Simulation summary

Within r2SCAN, LaNiIn₃ intermetallic (I4mm) is found to have a nearest neighbours (Ni–In) of 2.47 Å and a nearest neighbours (La–In) of 3.38 Å.
BaPuO₃ (barium plutonate) (Pnma) was studied in r2SCAN, where its nearest neighbours (Pu–O) equals 2.22 Å and its nearest neighbours (Ba–O) equals 2.73 Å.
Tutton salt Cs₂Mg(SeO₄)₂·6H₂O was studied in r2SCAN, where its nearest neighbours (H–O) equals 0.98 Å, its nearest neighbours (Se–O) equals 1.64 Å, its nearest neighbours (Mg–O) equals 2.05 Å and its nearest neighbours (Cs–O) equals 3.06 Å.
La₂CoAgGa intermetallic (P4/mmm) was studied in r2SCAN, where its nearest neighbours (Co–Ga) equals 2.28 Å, its nearest neighbours (La–Co) equals 2.64 Å and its nearest neighbours (La–Ag) equals 3.48 Å.
Within r2SCAN, the lanthanum vanadium nitride La₃V₂N₆ (I4/mmm) is found to have a nearest neighbours (V–N) of 1.79 Å and a nearest neighbours (La–N) of 2.60 Å.
Within r2SCAN, YCo₃Ga₂ intermetallic (Cmmm) is found to have a nearest neighbours (Co–Ga) of 2.42 Å and a nearest neighbours (Y–Ga) of 2.96 Å.
Cs2KScAt6 (Fm-3m) was studied in r2SCAN+rVV10, where its nearest neighbours (Sc–At) equals 2.96 Å, its nearest neighbours (K–At) equals 3.33 Å and its nearest neighbours (Cs–At) equals 4.45 Å.
Pt₃In₂Sn₂ intermetallic (C2/m) was studied in r2SCAN, where its nearest neighbours (Pt–In) equals 2.71 Å and its nearest neighbours (Pt–Sn) equals 2.74 Å.